First-principles data

According to r²SCAN, RuPt7 in Fm-3m has a conventional cell volume (32 atoms) of 489.3 Å³.